Calculated properties

A Bi substitutional on Mg in MgTiF₆ (magnesium fluorotitanate) in R3̄, #148 (1 in 4) was studied in LDA+U, where its total spin magnetic moment of the cell equals 1 Bohr magnetons and its maximum site-projected spin moment equals 0.318 Bohr magnetons. MgSc₄Al₆O₁₆ in C2, #5 was studied in r²SCAN, where its average volume per atom equals 10.6 Å³ per atom. A neutral B vacancy in FeCo₁₀B₃ in Fm3̄m, #225 (B-rich) was studied in r²SCAN, where its defect formation enthalpy ΔH_f equals 1.50 eV. the Pd(111)/LaCuOSe(102) interface, lattice match 3 was studied in r2SCAN+rVV10 (remark: this method failed a lab check: work of separation), where its interface separation energy equals 1.72 J m-2. Na₂U(PO₄)₂ in P3̄, #147 was studied in HSE, where its computed band gap E_g equals 3.59 eV. Within HISS+SOC, VMo₂B₂ in P4/mbm, #127 is found to have a computed band gap E_g of 0.00 eV. an YNi₃/AlAs(001) stack was studied in r²SCAN, where its interfacial energy equals 0.04 J m-2. KNaCa₂Cl₆ in R3, #146 was studied in r2SCAN+rVV10, where its nearest-neighbour Ca–Cl distance equals 2.69 Å, its nearest-neighbour Na–Cl distance equals 2.82 Å and its nearest-neighbour K–Cl distance equals 3.00 Å. Within r²SCAN, ScAgGa₂ in Cmcm, #63 is found to have an unscreened plasma energy of the conduction electrons of 4.31 eV, a minimum Drude plasma frequency over polarization directions of 3.83 eV, an energy of the lowest plasmon mode of 13.75 eV, a solar absorptivity of the opaque material of 43 %, a T_lum (film thickness 10 nm) of 22 % and an energy width ΔE of the hyperbolic window of 0.00 eV. Within r²SCAN, Sr3Ru2Sn7 in Cmmm is found to have a Sr 4d PDOS at E_F (states/eV/Sr atom) of 0.42, a Ru 4d PDOS at E_F (states/eV/Ru atom) of 0.93, a Sn 5s PDOS at E_F (states/eV/Sn atom) of 0.075 and a Sn 5p PDOS at E_F (states/eV/Sn atom) of 0.46. Within r²SCAN, Fe15Pd44B in P4/m is found to have a computed band gap E_g of 0.00 eV. Sr₂YTaO₆ (strontium yttrium tantalate) in P2₁/c, #14 (at 8 GPa) was studied in HSE06+BSE, where its lowest direct exciton binding energy equals 0.938 eV, its E_X (lowest bright state) equals 4.927 eV and its refractive index at λ = 589 nm from the Bethe–Salpeter equation equals 2.052. Ca₃AuAl₃Sn₂ in P6̄2m, #189 was studied in r²SCAN, where its density of states at the Fermi energy equals 0.17 per eV per atom. Within r²SCAN, La₂CuAu in Pmn2₁, #31 (remark: metallic, and in good metals electrons carry most of the heat) is found to have a Pugh ratio (K/G) of 3.80, a longitudinal sound velocity v_L of 3.16 km/s, a shear wave velocity of 1.39 km/s, an average elastic wave velocity v_m of 1.57 km/s, a Debye temp. of 157 K and a theoretical minimum κ_L of 0.37 W m-1 K-1. Within r²SCAN, Y₄PdGa₃ in Pmm2, #25 is found to have a d ln μ/d ln V of the magnetic moment μ of -3.03 and a bulk modulus −V(∂P/∂V) of 73.2 GPa. Within r2SCAN+rVV10, LaMg₂Sb₂ in P3̄m1, #164 is found to have a mean Bader effective charge Q_B of La of 1.46 e, a mean Bader effective charge Q_B of Mg of 1.55 e and a mean Bader effective charge Q_B of Sb of -2.28 e. Within r2SCAN+U, Ca₂CrVO₆ in P2₁/c, #14 is found to have a mass per unit volume of 4.36 g/cm³ and a decomposition energy ΔE_d (compound minus competing phases) of 41 meV per atom. LiTeO₃F in C2/m, #12 was studied in HSE06+D3(BJ), where its softest optical mode frequency at q = 0 (negative if unstable) equals 55.14 cm⁻¹. La2RhAg in R3m was studied in r²SCAN, where its ρλ along the worst axis equals 35.8 ×10⁻¹⁶ Ω m². Bi substituting for In (4-fold site) in In3S4 in I41/amd (1 in 12) was studied in GGA-PBEsol, where its ΔE_sub equals 0.86 eV. SrCuF₆ in P1̄, #2 was studied in HSE, where its computed minimum direct energy gap equals 1.95 eV. Within r²SCAN, Li₂Ti₆O₁₃ (lithium hexatitanate) in C2/m, #12 is found to have a vibrational contribution to the free energy at 50 K of 73 meV per atom, a vibrational contribution to the free energy at 100 K of 72 meV per atom, a vibrational contribution to the free energy at 200 K of 65 meV per atom, a vibrational contribution to the free energy at 298 K of 52 meV per atom, a vibrational contribution to the free energy at 600 K of -25 meV per atom and a vibrational contribution to the free energy at 1000 K of -182 meV per atom. defect chalcopyrite HgAl₂S₄ was studied in r²SCAN, where its effective mass of electrons equals 0.29 mₑ. Ra2CeNbO6 in C2/m was studied in r2SCAN+U, where its m*_DOS (electrons) equals 1.2 mₑ, its CB effective density of states at 300 K equals 3.2e+19 cm⁻³, its energy offset of the next same-spin conduction band equals 0.58 eV, its separation between the spin-up and spin-down conduction band minima equals 0.06 eV, its m*_DOS,h equals 33 mₑ and its valence-band effective DOS at 300 K equals 4.8e+21 cm⁻³. ZnAgVO4 in I-4 was studied in PET-OMat-S (machine-learned potential), where its single-crystal elastic constant C44 equals 19.42 GPa, its Hill-averaged Poisson ratio equals 0.329, its longitudinal wave speed c_L in a polycrystal equals 4.040 km/s, its polycrystalline shear wave velocity equals 2.041 km/s and its θ_D from elastic constants equals 270.9 K. Ba₂P in Fm3̄m, #225 was studied in HSE, where its softest optical mode frequency at q = 0 (negative if unstable) equals 78.92 cm⁻¹. Within r2SCAN+rVV10, C₁₄H₁₃CoNO₇ in P1̄, #2 is found to have an electron occupation of the 2p subshell per nitrogen atom of 2.7, a centre of gravity of the occupied N 2p states with respect to the top of the valence band of -6.67 eV, an electron occupation of the 1s subshell per hydrogen atom of 0.6, a centre of gravity of the occupied H 1s states with respect to the top of the valence band of -7.40 eV, an electron occupation of the 3d subshell per cobalt atom of 7.2 and a centre of gravity of the occupied Co 3d states with respect to the top of the valence band of -1.86 eV. Within r²SCAN, SnO (tin(II) oxide) in P2₁2₁2₁, #19 is found to have an elastic stiffness C44 of 20.9 GPa, an elastic stiffness C55 of 8.7 GPa and an elastic stiffness C66 of 27.9 GPa. A vanadium substitutional on Mg in Mg₄ZnSe₅ in R3m, #160 (site 3a at 0 0 0.4, in the growth that favours it most) was studied in r2SCAN+rVV10 with HSE06 band edges, where its ΔH_f (E_F = E_VBM + E_g/2) equals 0.93 eV. Mg₃In₂I₈ in C2/m, #12 was studied in r2SCAN+rVV10, where its EFG tensor eigenvalue V_zz for In equals -3.55 ×10²¹ V/m², its asymmetry parameter of the electric field gradient at In equals 0.33, its magnitude of C_Q(In) equals 66.3 MHz and its highest nuclear quadrupole resonance frequency of indium equals 10.9 MHz. Within r²SCAN, BaBiO(BO₃) in C2/m, #12 is found to have a nearest-neighbour B–O distance of 1.38 Å, a nearest-neighbour Bi–O distance of 2.02 Å and a nearest-neighbour Ba–O distance of 2.84 Å. Holes in Pb3ZrTi2O9 in Cm was studied in HSE06+SOC, where its (PF/τ)_max (300 K) equals 7.0 ×10¹⁰ W/(m K² s), its (PF/τ)_max (600 K) equals 18 ×10¹⁰ W/(m K² s) and its (PF/τ)_max (900 K) equals 29 ×10¹⁰ W/(m K² s).